Simulation summary

Compound, Symmetry, Theory, Result
Y₄MgRuZn₂, R3̄m, r2SCAN, Y 4d electron count per atom (filled states) 2.4; barycentre of the filled part of the Y 4d band referenced to the Fermi energy -1.58 eV; Ru 4d electron count per atom (filled states) 7.6; barycentre of the filled part of the Ru 4d band referenced to the Fermi energy -1.74 eV; Zn 3d electron count per atom (filled states) 9.9; barycentre of the filled part of the Zn 3d band referenced to the Fermi energy -7.13 eV
MgTi₂Pt₂CuZn₂, P4̄m2, r2SCAN, Ti 3d electron count per atom (filled states) 3.1; barycentre of the filled part of the Ti 3d band referenced to the Fermi energy -1.93 eV; Pt 5d electron count per atom (filled states) 9.0; barycentre of the filled part of the Pt 5d band referenced to the Fermi energy -3.87 eV; Cu 3d electron count per atom (filled states) 9.7; barycentre of the filled part of the Cu 3d band referenced to the Fermi energy -3.16 eV
Mg₁₆Al₁₂P, R3m, r2SCAN, Al 3p electron count per atom (filled states) 3.0; barycentre of the filled part of the Al 3p band referenced to the Fermi energy -3.34 eV; P 3p electron count per atom (filled states) 3.8; barycentre of the filled part of the P 3p band referenced to the Fermi energy -3.70 eV
TlNdAg₂S₃, Pnma, r2SCAN, Tl 6s electron count per atom (filled states) 1.9; band center ε_6s − E_VBM of occupied Tl states -4.61 eV; Tl 6p electron count per atom (filled states) 1.0; Ag 4d electron count per atom (filled states) 9.8; band center ε_4d − E_VBM of occupied Ag states -3.55 eV; Nd 5d electron count per atom (filled states) 1.8
La₄MgFe, F4̄3m, r2SCAN, La 5d electron count per atom (filled states) 2.4; barycentre of the filled part of the La 5d band referenced to the Fermi energy -1.15 eV; La 4f electron count per atom (filled states) 0.1; barycentre of the filled part of the La 4f band referenced to the Fermi energy -0.85 eV; Fe 3d electron count per atom (filled states) 6.7; barycentre of the filled part of the Fe 3d band referenced to the Fermi energy -2.16 eV
BAsO₃, P1̄, r2SCAN+rVV10, O 2p electron count per atom (filled states) 4.9; band center ε_2p − E_VBM of occupied O states -3.67 eV
CsKTlSb, Amm2, r2SCAN+rVV10, Tl 6p electron count per atom (filled states) 1.9; Sb 5s electron count per atom (filled states) 1.7; band center ε_5s − E_VBM of occupied Sb states -7.99 eV; Sb 5p electron count per atom (filled states) 4.0; band center ε_5p − E_VBM of occupied Sb states -1.01 eV
CaV4O8, Cm, r2SCAN+U, V 3d electron count per atom (filled states) 3.0; band center ε_3d − E_VBM of occupied V states -3.32 eV; O 2p electron count per atom (filled states) 5.0; band center ε_2p − E_VBM of occupied O states -4.53 eV
BaLa5Sn3, P63/mcm, r2SCAN, Ba 5p electron count per atom (filled states) 5.9; barycentre of the filled part of the Ba 5p band referenced to the Fermi energy -14.43 eV; La 5d electron count per atom (filled states) 2.2; barycentre of the filled part of the La 5d band referenced to the Fermi energy -1.49 eV; La 4f electron count per atom (filled states) 0.1; barycentre of the filled part of the La 4f band referenced to the Fermi energy -1.10 eV
Co₃Te₂Se₂, C2/m, r2SCAN, Co 3d electron count per atom (filled states) 7.8; barycentre of the filled part of the Co 3d band referenced to the Fermi energy -1.99 eV; Te 5s electron count per atom (filled states) 1.8; barycentre of the filled part of the Te 5s band referenced to the Fermi energy -12.03 eV; Te 5p electron count per atom (filled states) 4.3; barycentre of the filled part of the Te 5p band referenced to the Fermi energy -3.88 eV
MnPtPaO₆, C2/c, r2SCAN, Pa 5f electron count per atom (filled states) 1.6; band center ε_5f − E_VBM of occupied Pa states -2.80 eV; O 2p electron count per atom (filled states) 4.7; band center ε_2p − E_VBM of occupied O states -3.76 eV
LaMgSnBi, Pmmm, r2SCAN+rVV10, Sn 5p electron count per atom (filled states) 2.8; barycentre of the filled part of the Sn 5p band referenced to the Fermi energy -2.28 eV; Bi 6s electron count per atom (filled states) 1.7; barycentre of the filled part of the Bi 6s band referenced to the Fermi energy -11.17 eV; Bi 6p electron count per atom (filled states) 3.5; barycentre of the filled part of the Bi 6p band referenced to the Fermi energy -2.81 eV
Mg3Pt5, Pbam, r2SCAN, Pt 5d electron count per atom (filled states) 9.2; barycentre of the filled part of the Pt 5d band referenced to the Fermi energy -3.06 eV
ScAu₂, I4/mmm, r2SCAN, Sc 3d electron count per atom (filled states) 1.9; barycentre of the filled part of the Sc 3d band referenced to the Fermi energy -2.65 eV; Au 5d electron count per atom (filled states) 9.6; barycentre of the filled part of the Au 5d band referenced to the Fermi energy -4.92 eV
KPbPSe₄, P2₁/m, r2SCAN+rVV10, Se 4p electron count per atom (filled states) 4.6; band center ε_4p − E_VBM of occupied Se states -1.95 eV
Ca4InGe, C2/c, r2SCAN, In 5s electron count per atom (filled states) 1.6; barycentre of the filled part of the In 5s band referenced to the Fermi energy -5.18 eV; In 5p electron count per atom (filled states) 3.8; barycentre of the filled part of the In 5p band referenced to the Fermi energy -0.97 eV; Ge 4s electron count per atom (filled states) 1.7; barycentre of the filled part of the Ge 4s band referenced to the Fermi energy -7.97 eV
La3Ru3Zn, P21/m, r2SCAN, Zn 3d electron count per atom (filled states) 9.9; barycentre of the filled part of the Zn 3d band referenced to the Fermi energy -7.10 eV
TiCrAl₆, P4/mmm, r2SCAN, Ti 3d electron count per atom (filled states) 3.2; barycentre of the filled part of the Ti 3d band referenced to the Fermi energy -1.96 eV; Cr 3d electron count per atom (filled states) 5.3; barycentre of the filled part of the Cr 3d band referenced to the Fermi energy -2.17 eV; Al 3p electron count per atom (filled states) 2.2; barycentre of the filled part of the Al 3p band referenced to the Fermi energy -4.26 eV
Mg₃Rh₄Si, R3̄m, r2SCAN, Rh 4d electron count per atom (filled states) 8.7; barycentre of the filled part of the Rh 4d band referenced to the Fermi energy -2.31 eV; Si 3p electron count per atom (filled states) 2.9; barycentre of the filled part of the Si 3p band referenced to the Fermi energy -4.20 eV
In4AsS3, I4/mmm, r2SCAN, In 5s electron count per atom (filled states) 1.3; barycentre of the filled part of the In 5s band referenced to the Fermi energy -4.95 eV; In 5p electron count per atom (filled states) 1.4; As 4s electron count per atom (filled states) 1.6; barycentre of the filled part of the As 4s band referenced to the Fermi energy -11.17 eV; As 4p electron count per atom (filled states) 3.7
Sc₂RuZn₂, I4/mmm, r2SCAN, Sc 3d electron count per atom (filled states) 2.0; barycentre of the filled part of the Sc 3d band referenced to the Fermi energy -2.21 eV; Ru 4d electron count per atom (filled states) 7.5; barycentre of the filled part of the Ru 4d band referenced to the Fermi energy -2.42 eV; Zn 3d electron count per atom (filled states) 10; barycentre of the filled part of the Zn 3d band referenced to the Fermi energy -7.82 eV
Y₂AgAuS₄, P6̄m2, r2SCAN+rVV10, Ag 4d electron count per atom (filled states) 9.8; band center ε_4d − E_VBM of occupied Ag states -3.16 eV; Y 4d electron count per atom (filled states) 1.7; Au 5d electron count per atom (filled states) 9.6; band center ε_5d − E_VBM of occupied Au states -2.29 eV; S 3p electron count per atom (filled states) 4.8
Hf2Fe3Sn, P63/mmc, r2SCAN, Sn 5p electron count per atom (filled states) 3.2; barycentre of the filled part of the Sn 5p band referenced to the Fermi energy -3.81 eV
C₁₁H₁₄Cl₃NO₆, P2₁, r2SCAN+rVV10, N 2p electron count per atom (filled states) 3.6; band center ε_2p − E_VBM of occupied N states -2.90 eV; Cl 3p electron count per atom (filled states) 5.0; band center ε_3p − E_VBM of occupied Cl states -2.66 eV
Sc₂CrAlC, P4/mmm, r2SCAN, C 2p electron count per atom (filled states) 3.5; barycentre of the filled part of the C 2p band referenced to the Fermi energy -3.19 eV
Pt₂AuGa₄, C2/m, r2SCAN, Pt 5d electron count per atom (filled states) 8.9; barycentre of the filled part of the Pt 5d band referenced to the Fermi energy -3.92 eV; Au 5d electron count per atom (filled states) 9.5; barycentre of the filled part of the Au 5d band referenced to the Fermi energy -5.11 eV; Ga 4s electron count per atom (filled states) 1.2; barycentre of the filled part of the Ga 4s band referenced to the Fermi energy -6.62 eV
PaAsS₄, C2, r2SCAN+rVV10, S 3p electron count per atom (filled states) 4.3; band center ε_3p − E_VBM of occupied S states -2.17 eV
Zr4Co3Zn, Pmm2, r2SCAN, Zr 4d electron count per atom (filled states) 3.2; barycentre of the filled part of the Zr 4d band referenced to the Fermi energy -1.98 eV; Co 3d electron count per atom (filled states) 7.8; barycentre of the filled part of the Co 3d band referenced to the Fermi energy -1.98 eV; Zn 3d electron count per atom (filled states) 9.9; barycentre of the filled part of the Zn 3d band referenced to the Fermi energy -7.44 eV
La2RhCu2, C2/m, r2SCAN, Cu 3d electron count per atom (filled states) 9.7; barycentre of the filled part of the Cu 3d band referenced to the Fermi energy -3.04 eV
ordered YPt₂Ge₁.₅Si₀.₅, P4̄m2, r2SCAN, Ge 4p electron count per atom (filled states) 2.9; barycentre of the filled part of the Ge 4p band referenced to the Fermi energy -4.26 eV; Si 3p electron count per atom (filled states) 2.9; barycentre of the filled part of the Si 3p band referenced to the Fermi energy -4.32 eV
La₂NiIrZn₄, Amm2, r2SCAN, Ir 5d electron count per atom (filled states) 8.3; barycentre of the filled part of the Ir 5d band referenced to the Fermi energy -2.54 eV; Zn 3d electron count per atom (filled states) 9.9; barycentre of the filled part of the Zn 3d band referenced to the Fermi energy -7.23 eV
Ca₂NiAu₃Al₄, P4̄m2, r2SCAN, Ni 3d electron count per atom (filled states) 9.0; barycentre of the filled part of the Ni 3d band referenced to the Fermi energy -1.69 eV; Au 5d electron count per atom (filled states) 9.6; barycentre of the filled part of the Au 5d band referenced to the Fermi energy -5.64 eV; Al 3p electron count per atom (filled states) 2.6; barycentre of the filled part of the Al 3p band referenced to the Fermi energy -3.11 eV